{"compound": "Ir₄CaB₄", "space_group": "P4₂/n, no. 86", "method": "DFT-r2SCAN", "net moment [μB/atom]": 0.00}
{"compound": "LaIrGe", "space_group": "I41md", "method": "DFT-r2SCAN", "net moment [μB/atom]": 0.00}
{"compound": "α-SbBr₃", "method": "r2SCAN+rVV10", "net moment [μB/atom]": 0.00}
{"compound": "V₂Li₁₁O₄F₉", "space_group": "R3̄m, no. 166", "method": "r2SCAN+U", "remark": "the magnetic order is undecided", "net moment [μB/atom]": 0.00}
{"compound": "CuSrSeF", "space_group": "P4/nmm, no. 129", "method": "DFT-HSE06", "net moment [μB/atom]": 0.00}
{"compound": "Sn₃Ba", "space_group": "P6₃/mmc, no. 194", "method": "DFT-PBEsol", "net moment [μB/atom]": 0.00}
{"compound": "Sn₅Nb₃Cs₂Br", "space_group": "R3̄m, no. 166", "method": "DFT-r2SCAN", "net moment [μB/atom]": 0.00}
{"compound": "PbGe₃Se₄", "space_group": "Pm, no. 6", "method": "optB86b-vdW", "net moment [μB/atom]": 0.00}
{"compound": "ReAlSi", "space_group": "C2", "method": "r2SCAN+rVV10", "net moment [μB/atom]": 0.00}
{"compound": "Sn₄Cu₈Ca₃", "space_group": "P6₃mc, no. 186", "method": "DFT-r2SCAN", "net moment [μB/atom]": 0.00}
{"compound": "Cs2LiSbCl6", "space_group": "Fm-3m", "method": "r2SCAN+rVV10", "net moment [μB/atom]": 0.00}
{"compound": "Bi₂SnCs₂", "space_group": "Ibam, no. 72", "method": "DFT-r2SCAN", "net moment [μB/atom]": 0.00}